compound & space group & theory & remark & result \\
\hline
intermetallic MgScCuZn & P4/nmm, no. 129 & PET-MAD-S 1.6 (machine-learned potential) & - & cell volume (8 atoms) 137.4 Å³ \\
Si₃C₂Ge & I4̄m2, no. 119 & GGA-PBEsol & - & cell volume 157.0 Å³; number of atoms in the cell 12 \\
lead bismuth titanium oxide PbBi₂TiO₆ & R3, no. 146 & MACE-MPA-0 (machine-learned potential) & - & cell volume (hexagonal axes, 30 atoms) 473.6 Å³ \\
indium aluminum tin oxide InAlSn₄O₂ & P6̄m2, no. 187 & r²SCAN & - & cell volume 181.6 Å³; number of formula units Z 1; volume per atom 22.70 Å³ \\
zinc zirconium nitride ZnZrN₂ & Pna2₁, no. 33 & r²SCAN & - & cell volume (Z = 4) 216.8 Å³; volume per atom 13.55 Å³ \\
Bi₂P₂Te₄IBr₃ & Cm, no. 8 & rVV10 & - & cell volume 794.1 Å³; number of atoms in the cell 24; volume per atom 33.09 Å³ \\
BaSO₄ & P6₂22, no. 180 & r²SCAN & - & cell volume 350.3 Å³; number of formula units Z 3 \\
Mg₃Cd₅Hg₂S₂Se₈ & Pm, no. 6 & GGA-PBEsol & - & cell volume 540.3 Å³; number of formula units Z 1 \\
BaMg2O3 & Immm & HSE06 & - & cell volume 157.8 Å³; number of atoms in the cell 12; volume per atom 13.15 Å³ \\
FeO(ClO₄) & C2/c, no. 15 & r2SCAN+U+rVV10 & - & cell volume (28 atoms) 360.4 Å³ \\
intermetallic Nb₃Au & P4/nmm, no. 129 & GGA-PBEsol & - & cell volume 139.1 Å³; number of formula units Z 2 \\
silver gold indium oxide AgAuIn₂O₄ & P6̄m2, no. 187 & r²SCAN & - & cell volume (8 atoms) 118.0 Å³ \\
Na₂H₁₁PO₈ & Pmn2₁, no. 31 & rVV10 & - & cell volume 419.4 Å³; number of formula units Z 2 \\
TiGeO₄ & Cmmm, no. 65 & PET-OMAD-S (machine-learned potential) & - & cell volume 118.7 Å³; number of formula units Z 2 \\
strontium rhodium aluminum silicide SrRhAl₄Si₂ & P4/mmm, no. 123 & r²SCAN & - & cell volume 146.9 Å³; number of atoms in the cell 8 \\
calcium silver arsenide CaAgAs & P6₃mc, no. 186 & SCAN & doubtful: this method may have relaxed the cell to another structure than the given one & cell volume 133.0 Å³; number of formula units Z 2 \\